DFT results

Q: What does r2SCAN+rVV10 give for LiV7(NH3)Se14 (space group P1, #1)?
A: The unit cell volume (52 atoms) is 1249 Å³.

Q: What does r2SCAN+rVV10 give for ZnInTe (space group Amm2)?
A: The unit cell volume is 4282 Å³ and the number of formula units Z is 52.

Q: What does HSE12s give for ZrZn (space group Pnma)?
A: The unit cell volume (Z = 4) is 151.8 Å³.

Q: What does r2SCAN+D3(BJ) give for TaSn2S6 (space group C2/m, #12)?
A: The unit cell volume (18 atoms) is 402.3 Å³.

Q: What does PBEsol give for MnAl6Pb2 (space group P-62m)?
A: The unit cell volume (9 atoms) is 172.7 Å³ and the volume per atom is 19.19 Å³.

Q: What does r2SCAN+rVV10 give for Zn2Al2S5 (space group P2_1, #4)?
A: The unit cell volume is 367.2 Å³ and the number of formula units Z is 2.

Q: What does PET-OMAD-S (machine-learned potential) give for InAlBAs3 (space group Cm)?
A: The unit cell volume is 250.4 Å³ and the number of atoms in the cell is 12.

Q: What does r2SCAN+rVV10 give for LaTiSbS6 (space group Cmc2_1, #36)?
A: The unit cell volume is 800.6 Å³ and the number of formula units Z is 4.

Task: estimate the r2SCAN result for Ca3SiO (space group Pm-3m, #221).
Answer: unit cell volume (5 atoms) 103.5 Å³ and volume per atom 20.71 Å³

Task: estimate the r2SCAN+rVV10 result for Ca2Cu3Ga (space group R-3m).
Answer: unit cell volume (hexagonal axes, Z = 3) 314.7 Å³

Q: What does r2SCAN give for gallium(III) sulfide (Ga2S3) (space group R-3c, #167)?
A: The unit cell volume (hexagonal axes) is 545.5 Å³ and the number of formula units Z is 6.

Task: estimate the r2SCAN+rVV10 result for V4CrNi (space group P4/mmm).
Answer: unit cell volume (Z = 1) 73.94 Å³